{"formula": "half-Heusler ZrCoBi", "xc": "r2SCAN meta-GGA", "remark": "signs depend on the cell's orientation", "piezoelectric strain coefficient d14 [pC/N]": -14.1}
{"formula": "cubic MgSe2(100)/tetragonal InGaSb2(001) [zincblende (100)] heterojunction", "xc": "r2SCAN+rVV10 with HSE06 band edges", "valence-band edge of MgSe2 above that of InGaSb2 [eV]": -1.44, "conduction-band edge of MgSe2 above that of InGaSb2 [eV]": 1.11}
{"formula": "GdZnIn", "sg": "P6_3/mmc", "xc": "r2SCAN meta-GGA", "net magnetization [Bohr magnetons per atom]": 2.51}
{"formula": "MnAl2Se2S2", "sg": "C2", "xc": "r2SCAN shifted to the HSE06 gap", "long-wavelength refractive index": 2.22, "ε_∞": 4.93, "real part of the complex refractive index at 589 nm": 2.31, "zero-frequency electronic birefringence Δn(0)": 0.027, "optical anisotropy Δn (589 nm)": 0.033, "Abbe number V_d": 19}
{"formula": "SrMg9Ag3", "sg": "C2/m", "case": "(2 0 -1) facet", "xc": "r2SCAN meta-GGA", "specific surface energy [J/m^2]": 0.83}
{"formula": "YCrUO6", "sg": "P-31c", "xc": "r2SCAN+U", "absolute value of the spin moment μ_S at the Cr site (SOC included) [μ_B]": 2.39}
{"formula": "Ba3ScIrO6", "sg": "R-3c", "case": "temperature: 600 K", "xc": "r2SCAN meta-GGA", "lattice thermal conductivity κ_L of an individual 100 nm crystallite along the a axis [W/m·K]": 2.0, "b-axis lattice thermal conductivity of a single 100 nm grain [W/m·K]": 2.0, "κ_L along c in a single 100 nm grain [W/m·K]": 4.0}
{"formula": "Cs2NiGeBr6", "sg": "Fm-3m", "xc": "r2SCAN+U+rVV10", "distance between the nearest nickel and bromine atoms [angstrom]": 2.58, "distance between the nearest germanium and bromine atoms [angstrom]": 2.76, "distance between the nearest cesium and bromine atoms [angstrom]": 3.78}